DFT results

compound; system; method; remark; result
I41/amd Sn(100) on R-3m SrNiF6(11-20); -; r²SCAN+rVV10 with HSE06 band edges; this method failed a lab check: a barrier's change between two metals on one substrate; "barrier height ΦBn 0.523 eV; barrier height ΦBp 3.31 eV"
B in place of Si at the interface of CoSi2(111) on Si(111), type A; 1.95×10¹⁴ per cm²; HSE06; "another sort of site lies lower; a nearly equal site gives another shift; the Fermi level reaches a band edge; a lone dopant may differ; an idealized interface; the same calculation in r2SCAN failed its lab check"; "Schottky barrier height for electrons 1.12 eV; hole barrier height 0.04 eV"
Pt2Ge(10-10) [P-62m]/MgGeO3(110) [C2/c] contact; -; r²SCAN+rVV10 with HSE06 band edges; this method failed a lab check: a barrier's change between two metals on one substrate; "barrier height ΦBn 0.85 eV; barrier height ΦBp 3.74 eV"
P-6m2 TaN(10-10) on Fm-3m NiO(100); -; r²SCAN+rVV10 with HSE06 band edges; this method failed a lab check: a barrier's change between two metals on one substrate; "barrier height ΦBn 2.67 eV; barrier height ΦBp 1.96 eV"
ScSi in contact with Ge(111); -; r²SCAN with HSE06 band edges; -; "barrier height ΦBn 0.37 eV; barrier height ΦBp 0.28 eV"
Y3Si5 in contact with Si(110), with N segregated at the interface; -; r²SCAN with HSE06 band edges; this method failed its lab check; "barrier height ΦBn 0.40 eV; barrier height ΦBp 0.72 eV"
ScRu in contact with CdSe(10-10); -; r²SCAN with HSE06 band edges; this method failed its lab check; "barrier height ΦBn -0.49 eV; barrier height ΦBp 1.91 eV"
WC in contact with N-terminated diamond(111); -; r²SCAN with HSE06 band edges; this method failed its lab check; "barrier height ΦBn 3.27 eV; barrier height ΦBp 2.03 eV"
PtIn2 in contact with Ge(100); -; r²SCAN with HSE06 band edges; this method failed its lab check; "barrier height ΦBn 0.72 eV; barrier height ΦBp -0.06 eV"
YZn in contact with ZnO(000-1); -; r²SCAN with HSE06 band edges; this method failed its lab check; "barrier height ΦBn -0.70 eV; barrier height ΦBp 3.20 eV"
α-FeSi2 in contact with Si(110), with Ga segregated at the interface; -; r²SCAN with HSE06 band edges; this method failed its lab check; "barrier height ΦBn 0.52 eV; barrier height ΦBp 0.60 eV"
CrO2(100) [P42/mnm]/Y2O3(110) [Ia-3] contact; -; r²SCAN+rVV10 with HSE06 band edges; this method failed a lab check: a barrier's change between two metals on one substrate; "barrier height ΦBn 3.34 eV; barrier height ΦBp 2.34 eV"
ScNiSi in contact with Si(111); -; r²SCAN with HSE06 band edges; this method failed its lab check; "barrier height ΦBn 0.14 eV; barrier height ΦBp 0.98 eV"
TaN(11-20) [P-6m2]/SrCaSn(001) [Pnma] contact; -; r²SCAN+rVV10 with HSE06 band edges; this method failed a lab check: a barrier's change between two metals on one substrate; "barrier height ΦBn 0.56 eV; barrier height ΦBp 0.06 eV"
R-3c Ti2O3(0001) on F-43m GaSb(111)A; -; r²SCAN+rVV10 with HSE06 band edges; this method failed a lab check: a barrier's change between two metals on one substrate; "barrier height ΦBn 0.33 eV; barrier height ΦBp 0.28 eV"
Ru2B3 in contact with ZnTe(001); -; r²SCAN with HSE06 band edges; this method failed its lab check; "barrier height ΦBn 1.30 eV; barrier height ΦBp 0.66 eV"